formula  space group  case  functional  remark  result
Sr6Mg23Bi  Fm-3m  -  a learned potential, quasi-harmonic to first order, at constant pressure, on a structure that the potential relaxed and DFT didn't  -  constant-pressure heat capacity at room temperature from a machine-learning potential 735 J/(mol K)
Nb2CrMn  Fm-3m  (110) surface plane, thickness t = 6.5 Å  PBEsol+DMFT  -  γ 40.12 mJ/(mol K²)
Pt2Ga3 co-doped with Zn (2 of 8 Pt sites) and Al (6 of 12 Ga sites)  -  -  r2SCAN meta-GGA  it fails the test of stability  excess volume relative to the pure elements -1.30 %; formation energy -0.636 eV/atom; formation energy relative to competing phases 0.094 eV/atom
GaAl8  I4/mmm  -  r2SCAN meta-GGA  -  energy above the ground-state hull 26 meV/atom; cohesive energy per atom 3.48 eV per atom; total density of states (TDOS) at E_F 0.37 per eV per atom; unenhanced Sommerfeld coefficient γ 7.92 mJ/(mol K²); volumetric mass density 3.29 g/cc
V6Fe7  R-3m  -  PBEsol+DMFT  -  γ 107.74 mJ/(mol K²)
NiTlS  C2/m  -  PBEsol+DMFT  -  γ 2.379 mJ/(mol K²)
tetragonal antiperovskite Cr3NAs  -  -  PBEsol+DMFT  -  γ 30.195 mJ/(mol K²)
Ni4AuIn3  P4/mmm  -  PBEsol+DMFT  -  γ 12.112 mJ/(mol K²)